Simulation summary

With DFT-r2SCAN, we obtain for GaRhNiCa2 [#44] an elastic constant (C11) of 137 GPa, an elastic constant (C12) of 46.2 GPa, an elastic constant (C13) of 69.7 GPa, an elastic constant (C22) of 103 GPa, an elastic constant (C23) of 39.1 GPa and an elastic constant (C33) of 122 GPa.
Calculations on cubic CaS(100)/tetragonal SrO2(001) with r2SCAN+rVV10 yield a work of separation of 0.414 J/m², a shortest distance across of 2.53 Å and an interface dipole of 0.327 eV.
With r2SCAN+rVV10, we obtain for BiSr2NaS4 [#74] an electron density of states mass of 0.87 m_e, an effective density of conduction states at 300 K of 2e+19 per cm³, a distance to the next conduction band of 0.79 eV, a hole mass of 1.3 m_e, a hole density of states mass of 2.4 m_e and an effective density of valence states at 300 K of 9.6e+19 per cm³.
With r2SCAN+rVV10, we obtain for C12H12N2OS [#4] an electron density of states mass of 3.5 m_e, an effective density of conduction states at 300 K of 1.6e+20 per cm³, a distance to the next conduction band of 0.00 eV, a hole mass of 40 m_e, a hole density of states mass of 23 m_e and an effective density of valence states at 300 K of 2.8e+21 per cm³.
With r2SCAN+rVV10 with HSE06 band edges, we obtain for Ia-3 Pr2O3(110) on P-4m2 InGaP2(112) [zincblende (110)] (remark: 4f levels left out) a valence offset (film less substrate) of -2.42 eV and a conduction offset (film less substrate) of 0.85 eV.
Calculations on Co3IrHf2 [#166] with DFT-r2SCAN (remark: doubtful: the cells may be in different spin or electronic states, so their differences needn't come from the stated change) yield a lowest optical phonon at the zone centre (negative if imaginary) of 89.66 cm⁻¹.
With DFT-r2SCAN, we obtain for Tm2Ba3O5Cl2 [#139] an electron density of states mass of 0.58 m_e, an effective density of conduction states at 300 K of 1.1e+19 per cm³ and a distance to the next conduction band of 0.38 eV.
With DFT-r2SCAN, we obtain for BeCd2Te3 [#36] a shear modulus of 20 GPa and a Young's modulus of 52 GPa.
Calculations on GaSiAsS [#156] with r2SCAN and r2SCAN+rVV10 yield a static dielectric constant of 9.
With r2SCAN+rVV10 and r2SCAN, we obtain for Ag2BaGeSe3S [#1] a strongest infrared line of 373 cm-1, a strongest infrared line's intensity of 313 km/mol, a total infrared intensity of 1369 km/mol and a highest polar longitudinal frequency of 389 cm-1.
With r2SCAN+rVV10 with HSE06 band edges, we obtain for tetragonal AgLaOS(102)/cubic InP(110) a valence offset (film less substrate) of -0.61 eV and a conduction offset (film less substrate) of 0.40 eV.
With r2SCAN+rVV10, we obtain for NpRb2S3 [#12] an electron density of states mass of 16 m_e, an effective density of conduction states at 300 K of 1.5e+21 per cm³, a distance to the next conduction band of its spin of 0.00 eV, a hole mass of 12 m_e, a hole density of states mass of 10 m_e and an effective density of valence states at 300 K of 8.5e+20 per cm³.
Calculations on K3InCl6 [P21/c] with r2SCAN+rVV10 yield a calculated band gap of 4.2 eV.
With AMSET (on HSE06's bands), we obtain for BiBa4AsO [#107] a mobility of electrons in the photodiode of 61.9 cm²/(V s) and a mobility of holes in the photodiode of 60.6 cm²/(V s).
Calculations on InTaO4 [I41md] with r2SCAN + SOC yield a valence spin splitting of 0.00 meV, a conduction spin splitting of 5 meV and a conduction spin splitting coefficient α of 0.14 eV Å.
With DFT-r2SCAN, we obtain for Cu9Mn3Nd2As7 [#174] an interband ε2 (3 eV) of 15 and an interband ε2 (5 eV) of 8.2.